Calculated properties

At the GGA-PBEsol level, S6 Se2 Sn3 Ti1 (C2/m) shows a volume of the unit cell (Z = 2) of 552.0 Å³.
According to r²SCAN, Ce2 In8 Pd1 (P4/mmm) has a volume of the unit cell (11 atoms) of 272.6 Å³.
At the GGA-PBEsol level, Ir2 Pd1 Pt1 Si4 (Pm) shows a volume of the unit cell of 115.1 Å³ and a number of formula units Z of 1.
According to PET-OMAD-S (machine-learned potential), Li1 Rb1 Te1 (F-43m) has a volume of the unit cell (Z = 4) of 461.6 Å³ and a volume per atom of 38.46 Å³.
According to r2SCAN+rVV10, Al2 B2 N3 P1 (R3m) has a volume of the unit cell (hexagonal axes, Z = 3) of 239.6 Å³.
At the r2SCAN+D3(BJ) level, As4 O2 S3 Se1 (P1) shows a volume of the unit cell (10 atoms) of 211.7 Å³.
According to DFT-LDA, In3 N4 Y1 (Pm-3m) has a volume of the unit cell (8 atoms) of 102.2 Å³ and a volume per atom of 12.78 Å³.
According to WC, P1 Si1 Ta1 (P4/nmm) has a volume of the unit cell (Z = 2) of 89.66 Å³.
According to GGA-PBEsol, ZrTi3As2 (I4mm) has a volume of the unit cell of 392.4 Å³, a number of formula units Z of 4 and a volume per atom of 16.35 Å³.
At the r²SCAN level, Ca4Bi6O13 (Amm2) shows a volume of the unit cell (46 atoms) of 749.8 Å³.
At the PET-OMat-S (machine-learned potential) level, In1 Lu2 Pd2 (P4/mbm) shows a volume of the unit cell (10 atoms) of 211.7 Å³.
According to DFT-LDA, Br3 Cd2 Cs2 I3 (R-3m) has a volume of the unit cell (hexagonal axes) of 1052 Å³ and a number of formula units Z of 3.
At the GGA-PBEsol level, Ca1 O4 Zn3 (P-43m) shows a volume of the unit cell of 103.3 Å³ and a number of formula units Z of 1.
At the r²SCAN level, Mo1 W1 (Cmmm) shows a volume of the unit cell (4 atoms) of 63.34 Å³ and a volume per atom of 15.84 Å³.
At the vdW-DF3-opt1 level, Ge1 Pb1 Y1 (Pm) shows a volume of the unit cell of 144.7 Å³, a number of formula units Z of 2 and a volume per atom of 24.12 Å³.
At the GGA-PBE level, PbHgSiSe4 (I-4) shows a volume of the unit cell (Z = 2) of 388.9 Å³ and a volume per atom of 27.78 Å³.